DFT results

Formula	Symmetry	Theory	Result
PdNiGeSi	Pm	r2SCAN+rVV10	cell volume 111.1 Å³; number of atoms in the cell 8
In3Ga3Sb2As2P2	Cm	LDA	cell volume (24 atoms) 622.7 Å³
HgAlGaTe2Se2	P1	PBEsol	cell volume (7 atoms) 199.7 Å³
HfZrCN	P4/mmm	r2SCAN	cell volume (4 atoms) 49.21 Å³